Calculated properties

Within r2SCAN meta-GGA, KBr2Cl [P2/m] is found to have an ε_∞ of 4.35.
Hg(IO3)2 [P21/c] was studied in r2SCAN meta-GGA, where its ε_∞ equals 4.59.
K4CdP2 [R-3m] was studied in r2SCAN meta-GGA, where its ε_∞ equals 4.46.
RbLuO2 [R-3m] was studied in r2SCAN meta-GGA, where its ε_∞ equals 3.54, its lowest Γ-point optical vibrational wavenumber equals 71 1/cm and its maximum phonon frequency ω_max at Γ (with NAC) equals 501 1/cm.